[r²SCAN] tetragonal Ni5GeB2 (space group I4/mcm, No. 140): cell volume (32 atoms) = 310.7 Å³
[LDA] Zn2Hg2Se2STe (space group Pm): cell volume = 202.0 Å³, number of atoms in the cell = 8, volume per atom = 25.25 Å³